According to LDA, Ge has a volume of the unit cell of 174.8 Å³ and a number of atoms in the cell of 8.
According to PBEsol, CoNiRuSi6 in I4mm has a unit cell volume (Z = 2) of 241.9 Å³ and a volume per atom of 13.44 Å³.
According to r2SCAN, ZrMn6Si6 in P6/mmm has a volume of the unit cell (13 atoms) of 168.7 Å³ and a volume per atom of 12.98 Å³.
According to PBEsol, C4Hf3NZr2 in R3m has a cell volume (hexagonal axes) of 368.3 Å³ and a number of atoms in the cell of 30.
At the rev-vdW-DF2 level, Zr2Ga in I4/mcm shows a volume of the unit cell (Z = 4) of 241.1 Å³.
According to r²SCAN+rVV10, Ba2CuNRu in P4/mmm has a unit-cell volume of 121.4 Å³ and a number of atoms in the cell of 5.
According to r2SCAN, ordered Ga0.25Al0.75 in Pm-3m has a conventional cell volume of 64.52 Å³ and a number of atoms in the cell of 4.
According to r2SCAN, K3O4Ta in Pnma has a cell volume V of 574.4 Å³, a number of formula units Z of 4 and a volume per atom of 17.95 Å³.